DFT results

We ran r2SCAN meta-GGA on monoclinic LaPt2GeSb (P21/m) and found that its g(EF) is 0.38 per eV per atom.
We ran r2SCAN meta-GGA on monoclinic ZrGa2Al6 (C2/m) and found that its g(EF) is 0.34 per eV per atom.
When orthorhombic Ba2Zn2In (Immm) is calculated with r2SCAN meta-GGA, the g(EF) is 0.72 per eV per atom.
We ran r²SCAN+rVV10 on monoclinic Ba3Si2N2 (P21/m) and found that its g(EF) is 0.21 per eV per atom.
When monoclinic Y8Ni2S (C2/m) is calculated with r2SCAN meta-GGA, the g(EF) is 0.73 per eV per atom.
We ran r2SCAN meta-GGA on Ni3AuN (Pm-3m) and found that its g(EF) is 0.77 per eV per atom.
We ran r2SCAN meta-GGA on hexagonal HfNiAs (P-6m2) and found that its g(EF) is 0.59 per eV per atom.
When tetragonal Li4RuPdGa2 (P-4m2) is calculated with r2SCAN meta-GGA, the g(EF) is 0.30 per eV per atom.
We ran r²SCAN+rVV10 on orthorhombic Nb2NiSe5 (Cmcm) and found that its g(EF) is 0.20 per eV per atom.
When orthorhombic SrAuZn (Pnma) is calculated with r2SCAN meta-GGA, the g(EF) is 0.55 per eV per atom.
When monoclinic BaCa2Ga2 (C2/m) is calculated with r2SCAN meta-GGA, the g(EF) is 0.73 per eV per atom.
We ran r²SCAN+rVV10 on EuAuSb (P63/mmc) and found that its g(EF) is 0.14 per eV per atom.